First-principles data

Cu2IrO5 in No. 15 by r²SCAN → unit cell volume 327.7 Å³, number of formula units Z 4
Fe4Pt5 in No. 139 by r²SCAN → unit cell volume (18 atoms) 255.8 Å³